Simulation summary

Al4Ni15Co (space group P4/mmm)
functional: r2SCAN + SOC
mL(Co) with spins along the c direction: 0.073 Bohr magnetons
orbital magnetic moment of cobalt with spins along the a axis: 0.078 Bohr magnetons